Computed values

compound & space group & case & method & remark & result \\
\hline
tetragonal ordered Zr0.5Ti0.5Pd & P4/mmm & -1.5% (001) biaxial strain, out-of-plane dimension fixed & MS-PBEl & - & DOS within ~0.2 eV of E_F 0.809 states/eV per atom; average Fermi velocity 4.156 10⁵ m/s; energy relative to the unstrained structure 8.542 meV per atom; mean biaxial stress (tension positive) -5.237 GPa \\
HfVO4 & I-4m2 & - & LDA & - & DOS within ~0.2 eV of E_F 0.575 states/eV per atom; spin polarization near E_F 88.60 %; largest local magnetic moment (spin contribution) 0.904 μB \\
tetragonal Sn3Te (110) & P4/mmm & thickness t = 9.2 Å & LDA & doubtful & DOS within ~0.2 eV of E_F 0.533 states/eV per atom \\
Ni2AuSn & F-43m & - & LAK & - & DOS within ~0.2 eV of E_F 0.582 states/eV per atom; average Fermi velocity 6.190 10⁵ m/s \\
tetragonal SrZrSb & I4/mmm & - & revTPSS & - & DOS within ~0.2 eV of E_F 0.983 states/eV per atom \\
tetragonal MnRhAu & P4/nmm & - & PBEsol+SOC & - & DOS within ~0.2 eV of E_F 0.815 states/eV per atom; largest local magnetic moment (spin contribution) 3.484 μB; magnitude of the largest atomic orbital magnetic moment 0.021 μB \\
hexagonal V2AlO & P6_3/mmc & - & mBEEF & - & DOS within ~0.2 eV of E_F 0.702 states/eV per atom \\
LaCo2B2 & I4/mmm & at 12 GPa & r²SCAN & - & DOS within ~0.2 eV of E_F 0.387 states/eV per atom; direction-averaged Drude plasma frequency 4.090 eV; basal-plane Drude plasma energy ħω_p 3.695 eV; ħω_p,c 4.783 eV; directionally averaged resistivity–mean free path product 13.62 10⁻¹⁶ Ω m²; (ρλ)_ab 16.17 10⁻¹⁶ Ω m² \\
monoclinic SnHfS2Se2 & C2 & in the unit cell of SnPtS2Se2 & r²SCAN & - & DOS within ~0.2 eV of E_F 0.591 states/eV per atom \\
trigonal In2AgAu3Sn3 & P3m1 & +2.25% shear, axes [11-20] and [0001] & HSE & doubtful & DOS within ~0.2 eV of E_F 0.262 states/eV per atom \\
cubic MgScRhZn (110) & F-43m & thickness t = 11.3 Å & GGA-PBEsol & - & DOS within ~0.2 eV of E_F 0.718 states/eV per atom \\
MgYPdRh & F-43m & - & MS2 & - & DOS within ~0.2 eV of E_F 0.480 states/eV per atom; average Fermi velocity 4.427 10⁵ m/s \\